First-principles data

* AlIr2Ge2(01-12) surface (space group P-3m1, trigonal): r2SCAN work function 4.8 eV
* Ir5CrMg2B2(001) surface (space group P4/mbm, tetragonal), Mg0.5CrB0.5 (out of Mg2CrB2) termination above 5 Ir: r2SCAN work function 4.1 eV
* HfGeS(100) surface (space group P4/nmm, tetragonal), 9.0 Å film: PBEsol work function 4.5 eV
* SrY2RhO6 (space group P21/c), (001) surface, ending in O over O and SrRh: r2SCAN work function 3.8 eV
* 9R Li(10-11) surface (space group R-3m, rhombohedral): r2SCAN work function 3.1 eV [experiment: Li (phase not stated): work function = 2.9 eV (relatively uncertain value, field emission)]
* BiPd4Pt, (010) surface slab, about 8 Å thick (on the ordered crystal's own axes): PBEsol work function 4.9 eV
* B32 InNa(100) surface, InNa termination above InNa: r2SCAN work function 3.2 eV
* W2B(103) surface (space group I4/mcm, tetragonal): r2SCAN work function 4.7 eV
* Ru3Sc3As2P(0001) surface (space group P-62m, hexagonal), Ru3As2 termination above Sc3P: r2SCAN work function 5.1 eV
* orthorhombic CaVO3 (space group Pnma), (121) surface: r2SCAN work function 4.2 eV